Computed values

r²SCAN-L gives rock-salt CdTe in Fm-3m a unit cell volume of 226.9 Å³ and a number of formula units Z of 4.
PET-OMAD-S+D3(BJ) (machine-learned potential) gives C2H5N3O3 in Cc, #9 a unit cell volume (Z = 4) of 422.3 Å³ and a volume per atom of 8.121 Å³.
LAK predicts that Ge2Si3 in R-3m, #166 has a unit cell volume (hexagonal axes) of 653.8 Å³ and a number of formula units Z of 6.
r²SCAN+rVV10 gives Ta2O3 in R-3 a unit cell volume (hexagonal axes, Z = 12) of 808.8 Å³ and a volume per atom of 13.48 Å³.
SCAN gives B2 ZrPd in Pm-3m, #221 a unit cell volume (Z = 1) of 36.74 Å³.
CHGNet 0.3.0 (machine-learned potential) predicts that Ga4SbAs3 in P-43m, #215 has a unit cell volume of 202.7 Å³ and a number of formula units Z of 1.
SG4 predicts that luzonite-type In0.25Ga0.75P has a unit cell volume of 169.6 Å³ and a number of atoms in the cell of 8.
optB88-vdW gives barium strontium titanium nitride (BaSrTi2N4) in I-4, #82 a unit cell volume of 266.8 Å³, a number of formula units Z of 2 and a volume per atom of 16.67 Å³.
r²SCAN predicts that the Ag-Cu-Al compound Ag3CuAl4 in P4/mmm, #123 has a unit cell volume of 125.2 Å³, a number of atoms in the cell of 8 and a volume per atom of 15.65 Å³.
MACE-MPA-0 (machine-learned potential) gives gadolinium tin oxide (GdSnO) in P4/nmm, #129 a unit cell volume (Z = 2) of 128.5 Å³.
r²SCAN predicts that Cs2LiInF6 in Fm-3m has a unit cell volume of 655.2 Å³ and a number of formula units Z of 4.
HISS+SOC gives Nb6PtGa in Pm-3 a unit cell volume (8 atoms) of 136.3 Å³ and a volume per atom of 17.04 Å³.
GGA-PBEsol predicts that HfTiS2Se2 in C2, #5 has a unit cell volume of 329.2 Å³ and a number of formula units Z of 2.
SevenNet-l3i5 (machine-learned potential) gives the Ru-Co-Ag compound Ru2Co3Ag3 in Pmm2, #25 a unit cell volume of 114.7 Å³ and a number of formula units Z of 1.
PET-OMAD-S (machine-learned potential) predicts that magnesium zinc oxide (MgZnO2) in Cmmm, #65 has a unit cell volume of 198.2 Å³ and a number of formula units Z of 4.
GFN1-xTB (tight binding) predicts that Al5P2As2Sb in I-4m2, #119 has a unit cell volume of 443.6 Å³, a number of formula units Z of 2 and a volume per atom of 22.18 Å³.
r²SCAN gives the Ti-Ni-Cu-Ag compound Ti8Ni2CuAg in I4/mmm, #139 a unit cell volume of 367.9 Å³, a number of atoms in the cell of 24 and a volume per atom of 15.33 Å³.
r²SCAN predicts that titanium nickel silicide (TiNiSi) in R3m, #160 has a unit cell volume (hexagonal axes, 36 atoms) of 497.2 Å³.
LAK predicts that AuInSe2 in R3m has a unit cell volume (hexagonal axes, 12 atoms) of 297.1 Å³.
r²SCAN gives ordered Cd0.25Hg0.5Zn0.25S in Fmm2, #42 a unit cell volume of 772.3 Å³ and a number of atoms in the cell of 32.
DFT-LDA predicts that Hg2Zn3CdS2Se4 in P1, #1 has a unit cell volume (12 atoms) of 282.4 Å³ and a volume per atom of 23.53 Å³.
r²SCAN gives barium gold silicide (BaAu3Si) in R3m, #160 a unit cell volume (hexagonal axes) of 350.0 Å³, a number of atoms in the cell of 15 and a volume per atom of 23.33 Å³.
EAM (force field) gives the Fe-Pt-Co-Pd compound Fe8Pt6CoPd in P-1, #2 a unit cell volume (16 atoms) of 202.3 Å³.
PET-OMat-S (machine-learned potential) predicts that the Gd-Tl compound GdTl3 in Pm-3m, #221 has a unit cell volume (Z = 1) of 111.7 Å³.